Task: estimate the DFT (r2SCAN) result for Au2 In1 Mg1 Zr8 [I4/mmm, no. 139].
Answer: D(E) averaged from about 0.4 eV below to about 0.4 eV above EF 0.782 states/eV per atom

Task: estimate the DFT (r2SCAN) result for Cd1 La1 Mg3 Sr3 [I4mm, no. 107].
Answer: D(E) averaged from about 0.4 eV below to about 0.4 eV above EF 0.871 states/eV per atom and Sr₃Mg₄La–Sr₃Cd₄La mixing energy (P4/mmm endmembers as reference) 4.311 meV/atom

Q: What does optB88-vdW give for mitrofanovite Pt₃Te₄?
A: The D(E) averaged from about 0.4 eV below to about 0.4 eV above EF is 0.344 states/eV per atom.

Task: estimate the DFT (r2SCAN) result for Ba2FeAg [R3m].
Answer: D(E) averaged from about 0.4 eV below to about 0.4 eV above EF 0.890 states/eV per atom and maximum site-projected spin moment 3.193 Bohr magnetons

Q: What does sX-LDA give for Al1 C2 Nb1 W2 [P6₃/mmc, no. 194] (remark: doubtful: the average over energy may be far from the value at the Fermi level itself, and can even change the other way)?
A: The D(E) averaged from about 0.4 eV below to about 0.4 eV above EF is 0.452 states/eV per atom.

Q: What does DFT-LDA give for Pt1 S3 Se1 V1 [P3m1, no. 156] (ISPIN = 1)?
A: The D(E) averaged from about 0.4 eV below to about 0.4 eV above EF is 0.482 states/eV per atom.

Q: What does DFT (PBEsol) give for B1 Ru1 Y2 Zn1 [P4/mmm, no. 123]?
A: The D(E) averaged from about 0.4 eV below to about 0.4 eV above EF is 0.560 states/eV per atom and the maximum zone-centre vibrational frequency of the computational cell is 758.7 1/cm.

Q: What does DFT (r2SCAN) give for Mo13 Nb3 [Pm-3m, no. 221] (remark: doubtful)?
A: The D(E) averaged from about 0.4 eV below to about 0.4 eV above EF is 0.456 states/eV per atom.

Task: estimate the DFT (PBEsol) result for C1 Ge1 Si12 [R3m, no. 160] (+1.5% equibiaxial strain in (0001)).
Answer: D(E) averaged from about 0.4 eV below to about 0.4 eV above EF 0.071 states/eV per atom, strain energy Es 5.327 meV/atom and ⟨σ∥⟩ (tension positive) 3.001 GPa

Task: estimate the DFT (PBEsol) result for CuNiO2 [Pmmm] (-1% uniaxial strain along [010]).
Answer: D(E) averaged from about 0.4 eV below to about 0.4 eV above EF 0.556 states/eV per atom, strain energy Es 0.591 meV/atom and uniaxial stress (+ tensile, − compressive) -1.812 GPa

Task: estimate the BEEF-vdW result for B1 Co2 Fe1 [Pnma, no. 62].
Answer: D(E) averaged from about 0.4 eV below to about 0.4 eV above EF 0.901 states/eV per atom, spin polarisation in the vicinity of the Fermi level -60.13 % and maximum site-projected spin moment 2.496 Bohr magnetons

Task: estimate the hybrid DFT (HSE06) result for Hf1 Mg1 Zr1 [P2₁/m, no. 11] (SL with (m, n) = (2, 2)).
Answer: D(E) averaged from about 0.4 eV below to about 0.4 eV above EF 0.437 states/eV per atom